- Fe3TlCd2 (space group P4/mmm): DFT-LDA conventional cell volume (6 atoms) 91.02 Å³
- HgNa₃KO₃ (space group P4/nmm, No. 129): r2SCAN meta-GGA conventional cell volume (Z = 2) 289.9 Å³, volume per atom 18.12 Å³
- YGe₂ (space group Cm, No. 8): r2SCAN meta-GGA conventional cell volume (Z = 4) 261.1 Å³
- Be₂ZnTe₃ (space group Cc, No. 9): HSE06+D3 conventional cell volume 556.1 Å³, number of formula units Z 4